hexagonal ZnSc₆Te₂ (P6̄2m) (gap: HSE06, wavelength: 248, period: 100, width: 30, height: 225) was studied in r²SCAN, with independent particles, where its film's refractive index n at 248 nm equals 2.31 and its film's extinction coefficient k at 248 nm equals 1.98.
cubic Ta₃ZrC₄ (Pm3̄m) was studied in r2SCAN, where its colour CIELAB (L*) equals 69, its colour CIELAB (a*) equals 14, its colour CIELAB (b*) equals 18 and its colour CIELAB (C*) equals 23.
Within PBEsol, W5Ti3 (P-4m2) (remark: without LO-TO splitting) is found to have a highest zone-center phonon of 318 cm⁻¹.
Within r2SCAN, orthorhombic CuZr₄O₂ (Cmcm) is found to have a states at the Fermi level per eV per atom of its element (Zr 4d) of 0.66, a states at the Fermi level per eV per atom of its element (Cu 3d) of 0.12 and a states at the Fermi level per eV per atom of its element (O 2p) of 0.056.